HSE06 run on Sm2Th3O9 [I-4m2] (remark: 4f levels left out) finished: calculated least direct gap = 4.39 eV
r²SCAN+rVV10 run on tantalum fluoride (TaF5) [I4/m] finished: calculated least direct gap = 5.72 eV
PBEsol run on TlIn(OH)4 [C2] finished: calculated least direct gap = 2.30 eV
HSE06 run on Cu2UO2Cl4 [I4/m] finished: calculated least direct gap = 2.47 eV
r2SCAN run on ThGe2N4 [I-4] finished: calculated least direct gap = 3.24 eV
HSE06 run on NaWO3(OH)·H2O [P21] finished: calculated least direct gap = 3.53 eV
PBE run on sodium manganese chromium fluoride (NaMnCrF6) [R3] finished: calculated least direct gap = 1.80 eV
HSE06 run on calcium cadmium arsenide (CaCd2As2) [P-3m1] finished: calculated least direct gap = 1.02 eV
r2SCAN run on Tl6UO12 [R-3] finished: calculated least direct gap = 0.81 eV
HSE06 run on barium silver sulfide (BaAg2S2) [I41/amd] finished: calculated least direct gap = 3.20 eV
HSE06 run on La2MoO4(Te2O5)(TeO3) [Pnma] finished: calculated least direct gap = 4.30 eV
HSE06 run on Cs4CdAs2 [R-3m] finished: calculated least direct gap = 1.44 eV
HSE06 run on CoSbO4 [I41md] finished: calculated least direct gap = 3.49 eV, density = 6.71 g/cm³
HSE06 run on alpha-RbAlF4 [P4/mbm] finished: calculated least direct gap = 9.48 eV, density = 3.70 g/cm³
HSEsol run on LuGeCl7 [P-3] finished: calculated least direct gap = 6.02 eV, density = 2.61 g/cm³, energy above competing phases = 1 meV/atom
HSE06 run on mercury gallium fluoride (HgGaF4) [P-1] finished: calculated least direct gap = 3.92 eV, calculated band gap with spin-orbit coupling = 3.55 eV
HSE06 run on LiNdTi2O6 [R3] (remark: 4f levels left out) finished: calculated least direct gap = 4.48 eV
r²SCAN0 run on sodium zirconium fluoride (Na5Zr2F13) [C2/m] finished: calculated least direct gap = 9.98 eV, density = 3.47 g/cm³, energy above competing phases = -14 meV/atom
HSE06 run on yttrium fluoride (YF3) [Cmcm] finished: calculated least direct gap = 9.97 eV